{"compound": "V4PbSe8", "space_group": "C2/m", "method": "r2SCAN", "average QTAIM atomic volume of Pb [Å^3]": 28.1, "average QTAIM atomic volume of V [Å^3]": 10.1, "average QTAIM atomic volume of Se [Å^3]": 30.5}
{"compound": "C13H16N2S", "space_group": "P-1", "method": "r2SCAN+rVV10", "average QTAIM atomic volume of C [Å^3]": 10.1, "average QTAIM atomic volume of H [Å^3]": 6.6, "average QTAIM atomic volume of N [Å^3]": 12.1, "average QTAIM atomic volume of S [Å^3]": 31.0}
{"compound": "Pb3Br5Cl", "space_group": "C2/m", "method": "r2SCAN+rVV10", "average QTAIM atomic volume of Pb [Å^3]": 25.4, "average QTAIM atomic volume of Br [Å^3]": 41.4, "average QTAIM atomic volume of Cl [Å^3]": 35.2}
{"compound": "MgNbOsAl", "space_group": "F-43m", "method": "r2SCAN", "average QTAIM atomic volume of Mg [Å^3]": 5.1, "average QTAIM atomic volume of Nb [Å^3]": 15.7, "average QTAIM atomic volume of Os [Å^3]": 32.5, "average QTAIM atomic volume of Al [Å^3]": 8.9}
{"compound": "Ba3AgBi6Se13", "space_group": "P21/m", "method": "r2SCAN+rVV10", "average QTAIM atomic volume of Ag [Å^3]": 19.7, "average QTAIM atomic volume of Ba [Å^3]": 27.1, "average QTAIM atomic volume of Bi [Å^3]": 24.2, "average QTAIM atomic volume of Se [Å^3]": 32.7}
{"compound": "RhNa2F6", "space_group": "P42/mnm", "method": "r2SCAN", "average QTAIM atomic volume of Na [Å^3]": 8.2, "average QTAIM atomic volume of Rh [Å^3]": 10.6, "average QTAIM atomic volume of F [Å^3]": 16.1}
{"compound": "Sr(IO3)2·H2O", "space_group": "C2/c", "method": "r2SCAN", "average QTAIM atomic volume of Sr [Å^3]": 16.9, "average QTAIM atomic volume of H [Å^3]": 1.7, "average QTAIM atomic volume of I [Å^3]": 17.7, "average QTAIM atomic volume of O [Å^3]": 15.8}
{"compound": "GaRu4Mn3", "space_group": "Pmmm", "method": "r2SCAN", "average QTAIM atomic volume of Mn [Å^3]": 10.0, "average QTAIM atomic volume of Ru [Å^3]": 16.5, "average QTAIM atomic volume of Ga [Å^3]": 11.3}
{"compound": "Ni4Co3", "space_group": "I4/mmm", "method": "r2SCAN", "average QTAIM atomic volume of Co [Å^3]": 10.4, "average QTAIM atomic volume of Ni [Å^3]": 10.7}
{"compound": "ZnRh8", "space_group": "I4/mmm", "method": "r2SCAN", "average QTAIM atomic volume of Rh [Å^3]": 14.2, "average QTAIM atomic volume of Zn [Å^3]": 10.5}
{"compound": "SnHgAs2", "space_group": "I-42d", "method": "r2SCAN+rVV10", "average QTAIM atomic volume of Hg [Å^3]": 28.2, "average QTAIM atomic volume of Sn [Å^3]": 25.5, "average QTAIM atomic volume of As [Å^3]": 29.4}
{"compound": "Ga2ZnAg4Mg2", "space_group": "C2/m", "method": "r2SCAN", "average QTAIM atomic volume of Mg [Å^3]": 6.2, "average QTAIM atomic volume of Ag [Å^3]": 22.1, "average QTAIM atomic volume of Zn [Å^3]": 14.2, "average QTAIM atomic volume of Ga [Å^3]": 19.9}
{"compound": "Y2CoPtO6", "space_group": "P21/c", "method": "r2SCAN+U", "average QTAIM atomic volume of Y [Å^3]": 12.0, "average QTAIM atomic volume of Co [Å^3]": 8.7, "average QTAIM atomic volume of Pt [Å^3]": 12.3, "average QTAIM atomic volume of O [Å^3]": 11.8}
{"compound": "C4H4N6", "space_group": "Fdd2", "method": "r2SCAN+rVV10", "average QTAIM atomic volume of C [Å^3]": 11.0, "average QTAIM atomic volume of H [Å^3]": 5.5, "average QTAIM atomic volume of N [Å^3]": 12.8}
{"compound": "Ba2Mg2Pd", "space_group": "C2/c", "method": "r2SCAN", "average QTAIM atomic volume of Ba [Å^3]": 34.6, "average QTAIM atomic volume of Mg [Å^3]": 24.0, "average QTAIM atomic volume of Pd [Å^3]": 49.0}
{"compound": "C12H21NO", "space_group": "P-1", "method": "r2SCAN+rVV10", "average QTAIM atomic volume of C [Å^3]": 8.0, "average QTAIM atomic volume of H [Å^3]": 6.5, "average QTAIM atomic volume of O [Å^3]": 15.7, "average QTAIM atomic volume of N [Å^3]": 23.0}
{"compound": "CoYSrO4", "space_group": "C2", "method": "r2SCAN+U", "average QTAIM atomic volume of Sr [Å^3]": 15.0, "average QTAIM atomic volume of Y [Å^3]": 12.7, "average QTAIM atomic volume of Co [Å^3]": 7.0, "average QTAIM atomic volume of O [Å^3]": 12.2}
{"compound": "Ca2CuIn3", "space_group": "Cm", "method": "r2SCAN", "average QTAIM atomic volume of Ca [Å^3]": 15.3, "average QTAIM atomic volume of Cu [Å^3]": 22.9, "average QTAIM atomic volume of In [Å^3]": 31.5}
{"compound": "Al3Pd2Rh", "space_group": "P-3m1", "method": "r2SCAN", "average QTAIM atomic volume of Rh [Å^3]": 22.9, "average QTAIM atomic volume of Pd [Å^3]": 21.1, "average QTAIM atomic volume of Al [Å^3]": 6.1}
{"compound": "In2Rh3Sc", "space_group": "P-3m1", "method": "r2SCAN", "average QTAIM atomic volume of Sc [Å^3]": 9.9, "average QTAIM atomic volume of Rh [Å^3]": 19.2, "average QTAIM atomic volume of In [Å^3]": 15.5}
{"compound": "NpGdPO", "space_group": "Pmc21", "method": "r2SCAN", "average QTAIM atomic volume of Gd [Å^3]": 20.3, "average QTAIM atomic volume of Np [Å^3]": 25.4, "average QTAIM atomic volume of P [Å^3]": 33.3, "average QTAIM atomic volume of O [Å^3]": 14.8}
{"compound": "AsSBr", "space_group": "P21/c", "method": "r2SCAN+rVV10", "average QTAIM atomic volume of As [Å^3]": 18.9, "average QTAIM atomic volume of S [Å^3]": 25.6, "average QTAIM atomic volume of Br [Å^3]": 33.4}
{"compound": "FeCu3", "space_group": "P-6m2", "method": "r2SCAN", "average QTAIM atomic volume of Fe [Å^3]": 11.6, "average QTAIM atomic volume of Cu [Å^3]": 11.6}
{"compound": "WV2SnO8", "space_group": "Cmmm", "method": "r2SCAN+U", "average QTAIM atomic volume of Sn [Å^3]": 10.1, "average QTAIM atomic volume of V [Å^3]": 7.9, "average QTAIM atomic volume of W [Å^3]": 8.5, "average QTAIM atomic volume of O [Å^3]": 12.3}